Computed values

DFT (r2SCAN) gives V2NaO4 in Cmcm a total magnetic moment per atom of 0.00 μ_B/atom.

DFT (r2SCAN) gives Sr3GeN in Pnma an atomic volume of 27.1 Å^3/atom.

r2SCAN+rVV10 gives CsSb(PO4)2 in P-3 a ρ_calc of 4.03 g/cc, an energy above the convex hull of competing phases of -32 meV per atom and an energy of cohesion of 5.02 eV per atom.

DFT-PBEsol predicts that the neutral Vac_Nb defect (site 1 of 2) in ordered Ta0.25Nb0.75N in P-6m2 (32-atom supercell) has an average DOS within approximately ±0.4 eV of the Fermi level of 0.262 states/eV per atom.

WC gives TiSiC2 in P3m1 an atomic volume of 11.7 Å^3/atom.

DFT (r2SCAN) predicts that WZrK2O6 in Fm-3m has an atomic volume of 13.1 Å^3/atom.

VASP (PBE) gives 10 µm of 2H-SiC, doped to 7e15 cm⁻³ (remark: an upper limit) a log₁₀ of the tunnelling current density Jt at the breakdown voltage of -20 A/cm².

r2SCAN+rVV10 gives Li2SeCl6 in P-31m a calculated minimum direct band gap of 2.69 eV.

DFT (r2SCAN) gives Co8Fe5Mn3 in R-3m a formation energy of -0.22 eV per atom.

DFT (r2SCAN) gives RhScSi2 in Cmcm a ρ_calc of 5.62 g/cc, an energy above the convex hull of competing phases of 50 meV per atom, an energy of cohesion of 5.60 eV per atom and a total DOS at the Fermi energy of 0.24 per eV per atom. In experiments on RhScSi2 (ordered YZn3 type, Pnma), the density is 5.62 g/cm³ (from lattice constants, X-ray diffraction).

r2SCAN+rVV10 predicts that ZrBr2 in P-1 has a calculated minimum direct band gap of 0.72 eV.

DFT (r2SCAN) gives Ti2Ca5As6 in Pbam (remark: without LO-TO splitting) a highest Γ-point phonon frequency of 345 cm⁻¹.

DFT (r2SCAN) gives Cr3GeC in Cmcm an atomic volume of 11.8 Å^3/atom.

a learned potential, quasi-harmonic to first order, on a structure that the potential relaxed and DFT didn't gives MgKAsO3 in P213 an αL (directional avg., 300 K, ML potential) of 27.8 ppm/°C, an average Grüneisen parameter at 300 K from a machine-learning potential of 1.96, a MLIP-predicted isochoric thermal pressure coefficient at 300 K of 4.37 MPa/K, an a-axis CTE at 300 K (MLIP) of 27.8 ppm/°C, a linear thermal expansion coefficient along the b axis at 300 K from a machine-learned potential of 27.8 ppm/°C and an αc (300 K, MLIP) of 27.8 ppm/°C.

DFT-PBEsol predicts that Mg2Si in Fm-3m (-2.4% uniaxial strain along [111]) has a softest optical mode frequency at q = 0 (negative if unstable) of 261.3 cm⁻¹.

DFT (r2SCAN) predicts that RaBaAu in R3m has a total magnetic moment per atom of 0.00 μ_B/atom.

PET-MAD, quasi-harmonic to first order, on a structure that the potential relaxed and DFT didn't gives IrThB2 in Pnma an αL (directional avg., 300 K, ML potential) of 8.3 ppm/°C, an average linear CTE (300–1000 K, MLIP) of 9.3 ppm/°C, an average Grüneisen parameter at 300 K from a machine-learning potential of 1.86, a MLIP-predicted isochoric thermal pressure coefficient at 300 K of 4.55 MPa/K, an a-axis CTE at 300 K (MLIP) of 10.1 ppm/°C and a linear thermal expansion coefficient along the b axis at 300 K from a machine-learned potential of 5.8 ppm/°C.

r2SCAN+rVV10 gives CoKS2 in C2/c a maximum local magnetic moment of 2.36 μ_B, a saturation magnetisation μ_0M_s of 0.13 T and an energetic preference for ferromagnetism over the lowest-lying alternative ordering of -123 meV per magnetic atom.

DFT (r2SCAN) gives Eu2HCl4 in R-3m a total magnetic moment per atom of 2.00 μ_B/atom.

DFT (r2SCAN) predicts that NiZr2C2 in I4/mmm has a calculated E_gap of 0.00 eV.

DFT (r2SCAN) gives Au2Cs3N3 in C2/m an O2 mass uptake (step 1) of 0.8 %.

PBE+D3 gives a sheet of rhombohedral Bi2Se3 in R-3m (3 layers) an E_vac − E_CBM of 5.11 eV.

r2SCAN+rVV10 gives Zr2CSb2 in P-3m1 an atomic volume of 21.4 Å^3/atom.

DFT-PBEsol predicts that Rh3BaSi2 in P6/mmm has a formation energy of -0.85 eV per atom.